DFT results

Task: estimate the r2SCAN+rVV10 result for praseodymium stannate pyrochlore.
Answer: density 6.95 g/cm³ and energy above competing phases -127 meV/atom

Q: What does DFT (r2SCAN) give for GdCdSn (P63/mmc)?
A: The density is 8.23 g/cm³, the energy above competing phases is 1 meV/atom, the cohesive energy is 3.35 eV/atom and the states at Fermi level is 0.15 per eV per atom.

Task: estimate the r2SCAN+rVV10 result for amorphous Hf35Al31Si26Zr8 oxide (remark: a learned potential made the glass).
Answer: density 5.41 g/cm³

Task: estimate the r2SCAN+rVV10 result for amorphous As22In18Se60 (remark: a learned potential made the glass).
Answer: density 4.91 g/cm³

Task: estimate the DFT (r2SCAN) result for MgCr6Sn (Cmcm).
Answer: density 5.93 g/cm³ and cohesive energy 3.23 eV/atom

Q: What does hybrid DFT (HSE06) give for BeHgZn3Se5 (C222) (C2 site ordering, fraction of unlike pairs = 40%)?
A: The density is 5.799 g/cm³, the mean distance to the nearest neighbour is 2.430 Å, the lattice constant a is 5.649 Å, the lattice constant b is 28.75 Å and the lattice constant c is 5.647 Å.

Task: estimate the r2SCAN+U result for 2H-CuScO2 (P63/mmc).
Answer: density 4.57 g/cm³ and energy above competing phases 3 meV/atom

Task: estimate the DFT (r2SCAN) result for BeWMoN4 (R3m).
Answer: density 8.95 g/cm³, energy above competing phases 64 meV/atom and cohesive energy 5.88 eV/atom